When Sr<sub>3</sub>(AsO<sub>4</sub>)<sub>2</sub> (strontium arsenate) [R-3m] is calculated with DFT (r2SCAN), the V/N is 13.9 Å^3/atom.

When PtS-type platinum(II) oxide is calculated with r2SCAN+rVV10, the D<sub>calc</sub> is 13.76 g/cm³, the energy above the lowest-energy combination of other phases is 108 meV atom⁻¹, the crystal binding energy relative to isolated atoms is 4.90 eV atom⁻¹ and the density of states at the Fermi energy is 0.12 per eV per atom. In the lab, PtO (P42/mmc) shows a density of 14.1 g/cm³.

When wurtzite cadmium sulfide (at 3 GPa) is calculated with PBE+D3, the electron effective mass m* is 0.14 mₑ. As measured, CdS (hexagonal, P63mc) at ambient pressure has an electron mass of 0.21 m_e.

We ran PBE+D3(BJ) on a sheet of ScSbSe2Te [R3m] (3 layers) and found that its cleavage energy is 0.59 J m-2.